Computed values

Compound	Symmetry	Theory	Remark	Formation energy from the elements [eV atom⁻¹]
orthorhombic Hg2 Mn5 S6 Se1	Imm2, no. 44	r2SCAN	not the ground state	-0.8
orthorhombic titanium tungsten antimonide (Ti8WSb2)	Immm, no. 71	r2SCAN	-	-0.2
tetragonal Co-Ni compound Co4Ni3	I4/mmm, no. 139	PBEsol	-	0.0
monoclinic Y-Mg-Al compound Y6MgAl3	P2_1/m, no. 11	r2SCAN	-	-0.3